Calculated properties

With r²SCAN+rVV10, we obtain for Cs2MgCl4 (Pnma, No. 62) an isochoric heat capacity (50 K) of 93.1 J/(mol K), an isochoric heat capacity (100 K) of 130.2 J/(mol K), an isochoric heat capacity (200 K) of 156.1 J/(mol K), an isochoric heat capacity (298 K) of 165.2 J/(mol K), an isochoric heat capacity (600 K) of 172.2 J/(mol K) and an isochoric heat capacity (1000 K) of 173.6 J/(mol K).
Calculations on ZrS2 (P21/m) with r2SCAN meta-GGA yield an isochoric heat capacity (50 K) of 12.3 J/(mol K), an isochoric heat capacity (100 K) of 35.1 J/(mol K), an isochoric heat capacity (200 K) of 59.4 J/(mol K), an isochoric heat capacity (298 K) of 67.2 J/(mol K), an isochoric heat capacity (600 K) of 72.9 J/(mol K) and an isochoric heat capacity (1000 K) of 74.1 J/(mol K). Experiment gives ZrS2 (P-3m1) a heat capacity of 68.8 J/(mol K) (298 K).
With r²SCAN+rVV10, we obtain for AgBi5Te8 (F-43m) an isochoric heat capacity (50 K) of 227 J/(mol K), an isochoric heat capacity (100 K) of 308 J/(mol K), an isochoric heat capacity (200 K) of 337 J/(mol K), an isochoric heat capacity (298 K) of 344 J/(mol K), an isochoric heat capacity (600 K) of 349 J/(mol K) and an isochoric heat capacity (1000 K) of 349 J/(mol K).
Calculations on GaF3 (gallium(III) fluoride) (Cmcm, No. 63) with r2SCAN meta-GGA yield an isochoric heat capacity (50 K) of 12.0 J/(mol K), an isochoric heat capacity (100 K) of 35.6 J/(mol K), an isochoric heat capacity (200 K) of 66.4 J/(mol K), an isochoric heat capacity (298 K) of 80.8 J/(mol K), an isochoric heat capacity (600 K) of 94.0 J/(mol K) and an isochoric heat capacity (1000 K) of 97.6 J/(mol K). Measurements on GaF3 (R-3c) find a heat capacity of 89 J/(mol K) (298.15 K).
Calculations on ThMn2Ge2 (I4/mmm, No. 139) with r2SCAN meta-GGA yield an isochoric heat capacity (50 K) of 37.0 J/(mol K), an isochoric heat capacity (100 K) of 81.0 J/(mol K), an isochoric heat capacity (200 K) of 110.0 J/(mol K), an isochoric heat capacity (298 K) of 118.0 J/(mol K), an isochoric heat capacity (600 K) of 123.0 J/(mol K) and an isochoric heat capacity (1000 K) of 124.0 J/(mol K).
With r2SCAN meta-GGA, we obtain for V3GeC (Cmcm) an isochoric heat capacity (50 K) of 11.5 J/(mol K), an isochoric heat capacity (100 K) of 44.5 J/(mol K), an isochoric heat capacity (200 K) of 84.0 J/(mol K), an isochoric heat capacity (298 K) of 101.0 J/(mol K), an isochoric heat capacity (600 K) of 117.5 J/(mol K) and an isochoric heat capacity (1000 K) of 122.0 J/(mol K).
With r²SCAN+U, we obtain for orthorhombic thulium chromite (TmCrO3) an isochoric heat capacity (50 K) of 13.0 J/(mol K), an isochoric heat capacity (100 K) of 34.5 J/(mol K), an isochoric heat capacity (200 K) of 72.5 J/(mol K), an isochoric heat capacity (298 K) of 94.0 J/(mol K), an isochoric heat capacity (600 K) of 115.5 J/(mol K) and an isochoric heat capacity (1000 K) of 121.0 J/(mol K).
Calculations on HP-LaPdSn with r2SCAN meta-GGA yield an isochoric heat capacity (50 K) of 38.4 J/(mol K), an isochoric heat capacity (100 K) of 61.8 J/(mol K), an isochoric heat capacity (200 K) of 71.1 J/(mol K), an isochoric heat capacity (298 K) of 73.2 J/(mol K), an isochoric heat capacity (600 K) of 74.4 J/(mol K) and an isochoric heat capacity (1000 K) of 74.7 J/(mol K).
Calculations on beta-cadmium dihydroxide (Cd(OH)2) with r²SCAN+rVV10 yield an isochoric heat capacity (50 K) of 15.5 J/(mol K), an isochoric heat capacity (100 K) of 35.5 J/(mol K), an isochoric heat capacity (200 K) of 66.5 J/(mol K), an isochoric heat capacity (298 K) of 82.0 J/(mol K), an isochoric heat capacity (600 K) of 99.5 J/(mol K) and an isochoric heat capacity (1000 K) of 107.0 J/(mol K).
Calculations on MnCrGeO6 (P4_2nm, No. 102) with r²SCAN+U yield an isochoric heat capacity (50 K) of 7.2 J/(mol K), an isochoric heat capacity (100 K) of 40.5 J/(mol K), an isochoric heat capacity (200 K) of 111.6 J/(mol K), an isochoric heat capacity (298 K) of 155.7 J/(mol K), an isochoric heat capacity (600 K) of 202.5 J/(mol K) and an isochoric heat capacity (1000 K) of 216.0 J/(mol K).
With r2SCAN meta-GGA, we obtain for AuInO2 (R-3m, No. 166) an isochoric heat capacity (50 K) of 24.8 J/(mol K), an isochoric heat capacity (100 K) of 42.8 J/(mol K), an isochoric heat capacity (200 K) of 68.0 J/(mol K), an isochoric heat capacity (298 K) of 81.6 J/(mol K), an isochoric heat capacity (600 K) of 94.4 J/(mol K) and an isochoric heat capacity (1000 K) of 97.6 J/(mol K).
Calculations on NiPt2Se6 (C2/m, No. 12) with r²SCAN+rVV10 yield an isochoric heat capacity (50 K) of 58.5 J/(mol K), an isochoric heat capacity (100 K) of 138.6 J/(mol K), an isochoric heat capacity (200 K) of 195.3 J/(mol K), an isochoric heat capacity (298 K) of 210.6 J/(mol K), an isochoric heat capacity (600 K) of 220.5 J/(mol K) and an isochoric heat capacity (1000 K) of 223.2 J/(mol K).